DFT results

At the HSE level, H_O in amorphous O0.6667Ti0.3333 (arithmetic mean over sites, Fermi level at E_V, with respect to molecular H2 and molecular O2) (remark: this method failed its lab check; a learned potential made the glass) shows a formation energy (charge +1) of 0.46 eV and a formation energy (charge 0) of 4.11 eV.

According to r²SCAN, Cd_Al in amorphous O0.625Al0.25Hf0.125 (site-averaged, E_F at VBM, referenced to hcp Cd and fcc Al) (remark: the same calculation in HSE06 failed its lab check; a learned potential made the glass) has a formation energy (charge 0) of 6.83 eV and a formation energy (charge -1) of 7.20 eV.

At the r²SCAN level, Nb_Ga in amorphous O0.5714In0.1429Ga0.1429Zn0.1429 (site average, Fermi energy at the valence-band edge, relative to body-centred cubic niobium and alpha-phase gallium) (remark: the same calculation in HSE06 failed its lab check; a learned potential made the glass; only 2 of 6 sites gave a value) shows a formation energy (charge 0) of -1.58 eV.

At the HSE level, F_O in amorphous O0.6In0.4 (arithmetic mean over sites, Fermi level at E_V, with respect to molecular F2 and molecular O2) (remark: this method failed its lab check; a learned potential made the glass) shows a formation energy (charge +1) of -3.40 eV.

At the r²SCAN level, Bi on Si's site in amorphous Si3N4 (mean over sites, Fermi level at the valence band's top, against rhombohedral Bi and Si) (remark: the same calculation in HSE06 failed its lab check in oxides; a learned potential made the glass) shows a formation energy (charge +1) of 6.20 eV, a formation energy (charge 0) of 6.33 eV, a formation energy (charge -1) of 7.02 eV and a formation energy (charge -2) of 9.79 eV.

According to HSE, interstitial N in amorphous Si4O5N2 (mean over sites, Fermi level at the valence band's top, against N2 molecules) (remark: this method failed its lab check in oxides; a learned potential made the glass; HSE06 spreads holes too much in silica) has a formation energy (charge +1) of 1.37 eV, a formation energy (charge 0) of 2.64 eV, a formation energy (charge -1) of 5.56 eV and a formation energy (charge -2) of 9.31 eV.

At the r²SCAN level, N_O in amorphous O0.6Ga0.4 (arithmetic mean over sites, Fermi level at E_V, with respect to molecular N2 and molecular O2) (remark: the same calculation in HSE06 failed its lab check; a learned potential made the glass) shows a formation energy (charge +1) of 3.85 eV, a formation energy (charge 0) of 4.65 eV and a formation energy (charge -1) of 5.78 eV.

According to HSE, H_i in amorphous Si0.4N0.4O0.2 (average over sites, Fermi level at the valence band maximum, referenced to the H2 molecule) (remark: this method failed its lab check in oxides; a learned potential made the glass; the carrier often lies away from the defect) has a formation energy (charge 0) of 1.12 eV.

At the r²SCAN level, neutral V_I in KI (rock-salt, neutral, unpaired electrons: 1) (remark: this method missed its lab check) shows a formation energy (against half a free I2 molecule) of 4.06 eV.

At the r²SCAN level, Pd_Al in amorphous O0.6Al0.4 (site-mean value, Fermi energy at the valence band edge, chemical potentials from face-centered cubic palladium and face-centered cubic aluminum) (remark: the same calculation in HSE06 failed its lab check; a learned potential made the glass) shows a formation energy (charge +1) of 7.68 eV, a formation energy (charge 0) of 8.20 eV, a formation energy (charge -1) of 9.75 eV, a formation energy (charge -2) of 12.55 eV and a formation energy (charge -3) of 16.15 eV.